Calculated properties

Within r2SCAN+rVV10 with HSE06 band edges, Fm-3m K2SiF6(111) on P63/mmc InSe(0001) is found to have a valence-band edge of the film above that of the substrate of -3.81 eV and a conduction-band edge of the film above that of the substrate of 5.27 eV.